Calculated properties

* Pt2Ge2TeS (#4): PBE0-1/3+SOC conventional cell volume 222.7 Å³, number of atoms in the cell 12
* ZnZr3 (#25): GGA-PBE conventional cell volume 84.29 Å³, number of atoms in the cell 4
* RuLaSbO6 (#149): GGA-PBEsol conventional cell volume (Z = 1) 123.5 Å³, volume per atom 13.72 Å³
* CuBr2 (#12): r2SCAN+D3(BJ) conventional cell volume 147.6 Å³, number of formula units Z 2